| Formula | Space group | Functional | Result |
|---|---|---|---|
| LaVAl$_{2}$ intermetallic | C2/m | r²SCAN | enthalpy of formation -0.32 eV atom⁻¹ |
| Na6TiBr8 | R-3m | r2SCAN+U+rVV10 | V$_{zz}$ at the Ti nucleus 4.37 ×10²¹ V/m²; asymmetry parameter of the electric field gradient at Ti 0.00; magnitude of C$_{Q}$(Ti) 26.1 MHz; highest nuclear quadrupole resonance frequency of titanium 5.59 MHz |